Simulation summary

Within r²SCAN, orthorhombic Mg$_2$CoRhAs$_2$ (magnesium cobalt rhodium arsenide) in Ibam is found to have a magnetic moment of 0.00 μB/formula unit. Within r²SCAN, K2Li2(SeO3)(SeO4) in Pc is found to have a net moment per formula unit of 0.00 μB.